Formula & Functional & Result \\
\hline
Ga0.8125Al0.1875N/Al0.625In0.375N heterojunction, strained to In0.1875Ga0.8125N (0001) & HSE06 + spin-orbit coupling & calculated Eg(Al0.1875Ga0.8125N) 3.23 eV; calculated Eg(In0.375Al0.625N) 2.85 eV \\
Ga0.5Al0.5N/Al0.75In0.25N heterojunction, strained to GaN (0001) & HSE06 + spin-orbit coupling & calculated Eg(Al0.5Ga0.5N) 4.121 eV; calculated Eg(In0.25Al0.75N) 3.569 eV \\